First-principles data

crystal	symmetry	method	result
BaSrF2	R-3m	r2SCAN	average phonon frequency 147 cm-1; Debye temperature from the mean phonon frequency 282 K; widest gap in the phonon density of states 15 cm-1; vibrational energy at 0 K 27.4 meV atom⁻¹; specific heat capacity at constant volume cV (T = 298 K) 0.361 J/g·K
Sn4TeS3	#6	r2SCAN+rVV10	average frequency weighted by the Sn partial VDOS 91 cm-1; average frequency weighted by the Te partial VDOS 100 cm-1; average frequency weighted by the S partial VDOS 199 cm-1